{"compound": "C26H6F10N2", "space_group": "P-1, no. 2", "method": "r2SCAN+rVV10", "distance to the convex hull [meV atom⁻¹]": 418, "E_coh per atom [eV per atom]": 5.58, "mass density [g/cc]": 1.80}
{"compound": "C13H13Cl4N2OSb", "space_group": "P-1, no. 2", "method": "r2SCAN+rVV10", "distance to the convex hull [meV atom⁻¹]": 178, "E_coh per atom [eV per atom]": 4.72, "mass density [g/cc]": 1.98, "formation energy with SOC [eV per atom]": -0.279}
{"compound": "Pt(HF2)F4", "space_group": "C2/m, no. 12", "method": "r2SCAN+rVV10", "distance to the convex hull [meV atom⁻¹]": 4, "E_coh per atom [eV per atom]": 3.14, "mass density [g/cc]": 5.37, "formation energy with SOC [eV per atom]": -1.442}
{"compound": "C13H11CdCl2NO5", "space_group": "P21", "method": "r2SCAN+rVV10", "distance to the convex hull [meV atom⁻¹]": 168, "E_coh per atom [eV per atom]": 5.00, "mass density [g/cc]": 2.11}
{"compound": "KInPaCl6", "space_group": "P-31c, no. 163", "method": "r2SCAN+rVV10", "distance to the convex hull [meV atom⁻¹]": 32, "E_coh per atom [eV per atom]": 4.03, "mass density [g/cc]": 3.29, "formation energy with SOC [eV per atom]": -1.997}
{"compound": "Fr2TlInF6", "space_group": "Fm-3m", "method": "DFT (r2SCAN)", "distance to the convex hull [meV atom⁻¹]": 0.0, "mass density [g/cc]": 6.77, "formation energy with SOC [eV per atom]": -2.728}
{"compound": "CdGeO3 ilmenite", "space_group": "R-3", "method": "DFT (r2SCAN)", "distance to the convex hull [meV atom⁻¹]": 12, "E_coh per atom [eV per atom]": 4.33, "mass density [g/cc]": 6.83, "experiment": "CdGeO3 (diopside type, C2/c): density 5.7 g/cm³ (direct density measurement)"}
{"compound": "Cm(IO3)3", "space_group": "P21/c", "method": "DFT (r2SCAN)", "distance to the convex hull [meV atom⁻¹]": 7, "E_coh per atom [eV per atom]": 3.55, "mass density [g/cc]": 6.16, "total magnetic moment [μB per formula unit]": 0.00, "formation energy with SOC [eV per atom]": -0.978}
{"compound": "K2CuMnCl5", "space_group": "Cmc21", "method": "r2SCAN+U+rVV10", "distance to the convex hull [meV atom⁻¹]": 17, "mass density [g/cc]": 2.89}
{"compound": "Fe15Ge8O36", "space_group": "P-1, no. 2", "method": "r2SCAN+U", "distance to the convex hull [meV atom⁻¹]": 19, "mass density [g/cc]": 5.00}
{"compound": "Zn3AsICl2", "space_group": "Pm", "method": "r2SCAN+rVV10", "distance to the convex hull [meV atom⁻¹]": 15, "E_coh per atom [eV per atom]": 2.56, "mass density [g/cc]": 4.19, "formation energy with SOC [eV per atom]": -0.811}
{"compound": "PbBeGeO4", "space_group": "Cm, no. 8", "method": "DFT (r2SCAN)", "distance to the convex hull [meV atom⁻¹]": 19, "E_coh per atom [eV per atom]": 5.13, "mass density [g/cc]": 6.18, "formation energy with SOC [eV per atom]": -1.964}
{"compound": "C6H12Cl4Hg2N4", "space_group": "Fddd, no. 70", "method": "r2SCAN+rVV10", "distance to the convex hull [meV atom⁻¹]": 260, "E_coh per atom [eV per atom]": 3.83, "mass density [g/cc]": 3.64, "formation energy with SOC [eV per atom]": -0.247}
{"compound": "BaPoS3", "space_group": "Pnma, no. 62", "method": "r2SCAN+rVV10", "distance to the convex hull [meV atom⁻¹]": 0.0, "E_coh per atom [eV per atom]": 3.86, "mass density [g/cc]": 5.17, "formation energy with SOC [eV per atom]": -1.010}
{"compound": "BaAgF5", "space_group": "P-1, no. 2", "method": "DFT (r2SCAN)", "distance to the convex hull [meV atom⁻¹]": 7, "E_coh per atom [eV per atom]": 3.84, "mass density [g/cc]": 5.30}
{"compound": "defect chalcopyrite ZnIn2Se4", "method": "r2SCAN+rVV10", "distance to the convex hull [meV atom⁻¹]": 0.0, "E_coh per atom [eV per atom]": 3.28, "mass density [g/cc]": 5.41, "experiment": "density 5.36 g/cm³ (defect chalcopyrite, 298 K)"}
{"compound": "norsethite BaMg(CO3)2", "space_group": "R-3c, no. 167", "method": "DFT (r2SCAN)", "distance to the convex hull [meV atom⁻¹]": 1, "E_coh per atom [eV per atom]": 5.93, "mass density [g/cc]": 3.83, "experiment": "BaMg(CO3)2 (norsethite, R32): density 3.838 g/cm³ (powder, X-ray density)"}
{"compound": "LiTaIrGa", "space_group": "F-43m", "method": "DFT (r2SCAN)", "distance to the convex hull [meV atom⁻¹]": 0.0, "E_coh per atom [eV per atom]": 5.53, "mass density [g/cc]": 13.05, "formation energy with SOC [eV per atom]": -0.660}
{"compound": "Rb3NdBi2Se6", "space_group": "C2/m, no. 12", "method": "r2SCAN+rVV10", "remark": "4f levels left out", "distance to the convex hull [meV atom⁻¹]": 0.0, "mass density [g/cc]": 5.62, "formation energy with SOC [eV per atom]": -1.240}
{"compound": "Cs2HgH2Br6", "space_group": "C2/m, no. 12", "method": "r2SCAN+rVV10", "distance to the convex hull [meV atom⁻¹]": 48, "E_coh per atom [eV per atom]": 2.42, "mass density [g/cc]": 4.59, "formation energy with SOC [eV per atom]": -0.978}
{"compound": "BaCeO3", "space_group": "Pm-3m", "method": "DFT (r2SCAN)", "distance to the convex hull [meV atom⁻¹]": 48, "E_coh per atom [eV per atom]": 6.29, "mass density [g/cc]": 6.16, "experiment": "BaCeO3 (tetragonal perovskite): density 6.363 g/cm³ (theoretical density)"}
{"compound": "Cs2AgLaI6", "space_group": "P-3m1, no. 164", "method": "r2SCAN+rVV10", "distance to the convex hull [meV atom⁻¹]": 6, "E_coh per atom [eV per atom]": 3.26, "mass density [g/cc]": 4.84, "formation energy with SOC [eV per atom]": -1.474}
{"compound": "Cu(OH)F", "space_group": "P21/c", "method": "r2SCAN+rVV10", "distance to the convex hull [meV atom⁻¹]": 5, "E_coh per atom [eV per atom]": 3.88, "mass density [g/cc]": 4.29}
{"compound": "AuAlTe2", "space_group": "P4_2/m, no. 84", "method": "r2SCAN+rVV10", "distance to the convex hull [meV atom⁻¹]": 64, "E_coh per atom [eV per atom]": 3.43, "mass density [g/cc]": 5.99, "formation energy with SOC [eV per atom]": -0.261}